{"compound": "ZrTi2Zn", "space_group": "P4/mmm", "method": "DFT-r2SCAN", "unscreened free-carrier plasma energy ħω_p [eV]": 2.39, "lowest plasmon energy [eV]": 14.89, "LSPR quality factor −ε′/ε″ (λ = 633 nm)": 0.11, "solar absorptance at zero transmittance [%]": 39, "visible light transmittance of a 10 nm film [%]": 21, "spectral width of the hyperbolic regime [eV]": 0.00}